{"formula": "scandium copper oxide ScCu2O4", "sg": "I41/a", "xc": "DFT-r2SCAN", "conventional cell volume [Å³]": 277.7, "number of formula units Z": 4}
{"formula": "Zn3CdS2SeTe", "sg": "Cm", "xc": "DFT-PBEsol", "conventional cell volume (32 atoms) [Å³]": 750.0}
{"formula": "barium iridium oxide Ba2IrO4", "sg": "I4/mmm", "xc": "DFT-r2SCAN", "conventional cell volume (14 atoms) [Å³]": 215.2, "volume per atom [Å³]": 15.37}
{"formula": "Ba2CdAs2", "sg": "Cmc21", "xc": "DFT-PBEsol", "conventional cell volume [Å³]": 628.5, "number of formula units Z": 4}
{"formula": "palladium lead fluoride PdPbF6", "sg": "R-3m", "xc": "vdW-DF-C09", "conventional cell volume (hexagonal axes) [Å³]": 317.8, "number of atoms in the cell": 24}
{"formula": "BSb3Zr5", "sg": "P63/mcm", "xc": "DFT-PBEsol", "conventional cell volume (18 atoms) [Å³]": 350.3, "volume per atom [Å³]": 19.46}
{"formula": "ClCsHRb", "sg": "R3m", "xc": "DFT (LDA)", "conventional cell volume (hexagonal axes, 12 atoms) [Å³]": 374.0, "volume per atom [Å³]": 31.17}
{"formula": "HgP4TeTl4", "sg": "R3m", "xc": "MS0", "conventional cell volume (hexagonal axes, 30 atoms) [Å³]": 865.6}
{"formula": "zinc mercury oxide Zn5HgO6", "sg": "C2/m", "xc": "DFT-PBEsol", "conventional cell volume (24 atoms) [Å³]": 251.8}
{"formula": "Cd3Hg2Se5", "sg": "R3m", "xc": "vdW-DF3-opt2", "conventional cell volume (hexagonal axes) [Å³]": 881.5, "number of formula units Z": 3}
{"formula": "lithium yttrium bismuth telluride Li2YBiTe4", "sg": "P2/m", "xc": "rMS-RPBEl", "conventional cell volume (Z = 1) [Å³]": 238.8, "volume per atom [Å³]": 29.85}
{"formula": "monoclinic LaO4V", "xc": "DFT-r2SCAN", "conventional cell volume [Å³]": 333.8, "number of atoms in the cell": 24, "volume per atom [Å³]": 13.91}
{"formula": "GePt2SiTi2", "sg": "P-4m2", "xc": "DFT-PBE", "conventional cell volume [Å³]": 209.8, "number of formula units Z": 2}
{"formula": "BiSSbSe2", "sg": "R3m", "xc": "PBE+D3(BJ)", "conventional cell volume (hexagonal axes, Z = 3) [Å³]": 394.8}
{"formula": "copper lithium iodide Cu4LiI5", "sg": "R-3m", "xc": "DFT-r2SCAN", "conventional cell volume (hexagonal axes) [Å³]": 720.3, "number of atoms in the cell": 30, "volume per atom [Å³]": 24.01}
{"formula": "In3GaS4Te2", "sg": "Cm", "xc": "DFT-r2SCAN", "conventional cell volume [Å³]": 594.4, "number of formula units Z": 2, "volume per atom [Å³]": 29.72}